DFT results

We ran r2SCAN on Ni$_5$Pt$_2$Cu$_2$ in C2/m and found that its energy above the hull (EAH) is 55 meV per atom, its cohesive energy of the solid is 4.76 eV/atom, its Fermi-level density of states is 0.94 per eV per atom, its bare linear specific-heat coefficient γ$_b$ is 19.89 mJ/(mol K²), its ρ$_{calc}$ is 12.53 g/cm3 and its ΔE$_f$ with SOC is -0.042 eV/atom.
We ran r2SCAN on BaNiCuP$_2$ in I$\bar{4}$m2 and found that its energy above the hull (EAH) is 35 meV per atom, its cohesive energy of the solid is 4.21 eV/atom, its Fermi-level density of states is 0.59 per eV per atom, its bare linear specific-heat coefficient γ$_b$ is 7.00 mJ/(mol K²) and its ρ$_{calc}$ is 5.67 g/cm3.
We ran r²SCAN+rVV10 on In10RhS10 in Pbam and found that its energy above the hull (EAH) is 66 meV per atom, its cohesive energy of the solid is 3.64 eV/atom, its Fermi-level density of states is 0.04 per eV per atom, its bare linear specific-heat coefficient γ$_b$ is 1.9 mJ/(mol K²) and its ρ$_{calc}$ is 5.11 g/cm3.
When CoPdSi$_4$ in R$\bar{3}$m is calculated with r2SCAN, the energy above the hull (EAH) is 75 meV per atom, the cohesive energy of the solid is 4.88 eV/atom, the Fermi-level density of states is 0.16 per eV per atom, the bare linear specific-heat coefficient γ$_b$ is 2.28 mJ/(mol K²) and the ρ$_{calc}$ is 5.48 g/cm3.
When ZrTa2 in P63/mmc is calculated with r2SCAN, the energy above the hull (EAH) is 62 meV per atom, the cohesive energy of the solid is 7.15 eV/atom, the Fermi-level density of states is 1.54 per eV per atom, the bare linear specific-heat coefficient γ$_b$ is 10.86 mJ/(mol K²), the ρ$_{calc}$ is 12.51 g/cm3 and the ΔE$_f$ with SOC is 0.050 eV/atom.
When Zr$_6$InC in R$\bar{3}$ is calculated with r2SCAN, the energy above the hull (EAH) is 80 meV per atom, the cohesive energy of the solid is 5.87 eV/atom, the Fermi-level density of states is 0.62 per eV per atom, the bare linear specific-heat coefficient γ$_b$ is 11.76 mJ/(mol K²) and the ρ$_{calc}$ is 6.64 g/cm3.
We ran r2SCAN on CaZnAl in C2/m and found that its energy above the hull (EAH) is 4 meV per atom, its cohesive energy of the solid is 2.72 eV/atom, its Fermi-level density of states is 0.44 per eV per atom, its bare linear specific-heat coefficient γ$_b$ is 3.15 mJ/(mol K²) and its ρ$_{calc}$ is 3.41 g/cm3.
We ran r2SCAN on Ir$_2$FeGa in I4/mmm and found that its energy above the hull (EAH) is 0.0 meV per atom, its cohesive energy of the solid is 5.79 eV/atom, its Fermi-level density of states is 0.43 per eV per atom, its bare linear specific-heat coefficient γ$_b$ is 4.08 mJ/(mol K²), its ρ$_{calc}$ is 15.45 g/cm3 and its ΔE$_f$ with SOC is -0.329 eV/atom.
We ran r2SCAN on Zr$_8$Ni$_3$Au in C222 and found that its energy above the hull (EAH) is 28 meV per atom, its cohesive energy of the solid is 5.57 eV/atom, its Fermi-level density of states is 0.92 per eV per atom, its bare linear specific-heat coefficient γ$_b$ is 26.0 mJ/(mol K²), its ρ$_{calc}$ is 8.01 g/cm3 and its ΔE$_f$ with SOC is -0.339 eV/atom.
We ran r2SCAN on LaZnSi in I$\bar{4}$m2 and found that its energy above the hull (EAH) is 28 meV per atom, its cohesive energy of the solid is 4.05 eV/atom, its Fermi-level density of states is 0.45 per eV per atom, its bare linear specific-heat coefficient γ$_b$ is 3.18 mJ/(mol K²) and its ρ$_{calc}$ is 5.75 g/cm3.
When La$_2$Pt$_4$SnSb$_3$ in P$\bar{4}$m2 is calculated with r2SCAN, the energy above the hull (EAH) is 34 meV per atom, the cohesive energy of the solid is 5.14 eV/atom, the Fermi-level density of states is 0.43 per eV per atom, the bare linear specific-heat coefficient γ$_b$ is 10.1 mJ/(mol K²), the ρ$_{calc}$ is 11.2 g/cm3 and the ΔE$_f$ with SOC is -0.961 eV/atom.
When Mg3Rh2CuIn3 in P-62m is calculated with r2SCAN, the energy above the hull (EAH) is 77 meV per atom, the cohesive energy of the solid is 3.32 eV/atom, the Fermi-level density of states is 0.37 per eV per atom, the bare linear specific-heat coefficient γ$_b$ is 7.92 mJ/(mol K²) and the ρ$_{calc}$ is 7.13 g/cm3.